Computed values

CaTe2 (No. 140) by DFT (r2SCAN) (remark: doubtful: differences from other cells or methods may come from unequal k-meshes, smearings or other settings) -> direction-averaged CLTE at room temperature 18.75 ×10⁻⁶ K⁻¹, in-plane (⊥ c) coefficient of linear thermal expansion at room temperature 11.45 ×10⁻⁶ K⁻¹, CTE ∥ c at room temperature 33.34 ×10⁻⁶ K⁻¹, macroscopic Grüneisen parameter at room temperature 1.674